Computed values

compound & space group & theory & remark & result \\
\hline
PdTeBrCl & P$\bar{1}$ & r²SCAN+rVV10 & - & unit cell volume (8 atoms) 203.9 Å³ \\
LaOsSi$_3$ & Fmm2 & HSE03 & - & unit cell volume 363.9 Å³; number of atoms in the cell 20 \\
Pd$_2$CuIn & Pmmn & r2SCAN & - & volume of the conventional unit cell 121.9 Å³; number of atoms in the cell 8 \\
Al3NAs2 & P3m1 & PBE & - & cell volume 113.3 Å³; number of atoms in the cell 6; volume per atom 18.89 Å³ \\
Fe$_3$Cu$_2$ & R$\bar{3}$m & MACE-MPA-0 (machine-learned potential) & not the ground state & unit cell volume (hexagonal axes, 15 atoms) 177.9 Å³ \\
cubic AlP & - & MACE-MPA-0+D3(BJ) (machine-learned potential) & - & volume of the conventional unit cell (Z = 4) 161.0 Å³; volume per atom 20.13 Å³ \\
Ag$_2$MnI$_6$O$_{18}$ & P3 & PBE+U & - & cell volume V 450.4 Å³; number of formula units Z 1; volume per atom 16.68 Å³ \\
BiAsO$_3$ & P2$_1$/c & HSE06+D3 & - & unit cell volume 299.2 Å³; number of atoms in the cell 20 \\
LaBiO$_3$ & P4/nmm & r²SCAN+D4 & - & unit cell volume (Z = 2) 170.0 Å³ \\
ε-AuSn$_2$ & - & MACE-MPA-0 (machine-learned potential) & - & unit cell volume (24 atoms) 611.1 Å³ \\
IrBi2 & P21/c & r²SCAN+rVV10 & - & conventional cell volume 296.3 Å³; number of atoms in the cell 12 \\
TaW$_3$ & R$\bar{3}$m & EAM (force field) & - & unit-cell volume (hexagonal axes, Z = 3) 195.3 Å³ \\